compound; symmetry; theory; remark; result
Zn₂SiO₄ phase II; -; r2SCAN+rVV10; -; "electrons' distance to the next band at their edge 3.95 eV; holes' least distance to the next band, among the states near their edge 0.03 eV; hole mass in the lightest direction 4.14 mₑ; hole mass in the heaviest direction 8.62 mₑ; distance from the holes' edge to the other spin's 0.00 eV; holes' distance to the next band at their edge 0.15 eV"
Ge1 Mg1 O3; R3c, rhombohedral; r2SCAN+rVV10; or more; electrons' distance to the next band at their edge 5.00 eV